DFT results

Q: What does HSE06 give for SnSi3Ge6 in Cm?
A: The lowest optical phonon at the zone centre (negative if imaginary) is 71.66 cm⁻¹.